Simulation summary

## monoclinic MgSiO3 (magnesium metasilicate) (C2/m), (1 0 0) surface, film thickness 15.5 Å
DFT (PBEsol) results
surface ionization potential (IP): 6.6 eV

## gamma-gallium selenide (R3m), 2D sheet, 2 monolayers
DFT (PBE) results
conduction band minimum below the vacuum level: 4.0 eV
observed: GaSe (phase not stated): surface electron affinity 3.35 eV